Simulation summary

* KF·2H<sub>2</sub>O [No. 26]: r²SCAN+rVV10 entropy of lattice vibrations at 50 K 15.2 J/(mol K), entropy of lattice vibrations at 100 K 47.2 J/(mol K), entropy of lattice vibrations at 200 K 101.6 J/(mol K), entropy of lattice vibrations at 298 K 144.0 J/(mol K), entropy of lattice vibrations at 600 K 234.4 J/(mol K), entropy of lattice vibrations at 1000 K 312.0 J/(mol K) [lab value: standard entropy = 37.1 cal/(mol K) for KF(H2O)2 (298 K)]
* CuMgRhO4 [Imma]: DFT-r2SCAN entropy of lattice vibrations at 50 K 4.2 J/(mol K), entropy of lattice vibrations at 100 K 20.3 J/(mol K), entropy of lattice vibrations at 200 K 67.9 J/(mol K), entropy of lattice vibrations at 298 K 114.8 J/(mol K), entropy of lattice vibrations at 600 K 218.4 J/(mol K), entropy of lattice vibrations at 1000 K 303.8 J/(mol K)